First-principles data

According to r²SCAN, Nb1 Ru3 Ta2 [P4/mmm, no. 123] has a calculated band gap with spin-orbit coupling of 0.00 eV.

At the r²SCAN level, WFe2Ni [I-4m2] shows a calculated band gap with spin-orbit coupling of 0.00 eV.